First-principles data

| Compound | Space group | Functional | Result |
|---|---|---|---|
| rhombohedral Mo$_3$Ta$_5$ | No. 155 | EAM (force field) | unit cell volume (hexagonal axes, 24 atoms) 416.3 Å³; volume per atom 17.35 Å³ |
| Zn2HgS3 | P3m1 | Stillinger-Weber (force field) | unit cell volume 257.8 Å³; number of atoms in the cell 12; volume per atom 21.48 Å³ |
| tetragonal NbTaC$_2$ | No. 123 | r²SCAN | unit cell volume 45.20 Å³; number of formula units Z 1 |
| Ta2VO7 | P21/c | r²SCAN+U+rVV10 | unit cell volume 518.0 Å³; number of formula units Z 4 |
| orthorhombic NbZr$_3$N$_3$ | No. 63 | PET-OMat-S (machine-learned potential) | unit cell volume 375.6 Å³; number of atoms in the cell 28 |
| rhombohedral Ir$_2$Ni$_3$ | No. 166 | r²SCAN | unit cell volume (hexagonal axes, 15 atoms) 186.3 Å³ |
| tetragonal Mn$_3$O$_4$ | No. 141 | r²SCAN | unit cell volume (28 atoms) 312.5 Å³ |
| WMoGe2 | P-6m2 | PBEsol | unit cell volume 62.23 Å³; number of atoms in the cell 4; volume per atom 15.56 Å³ |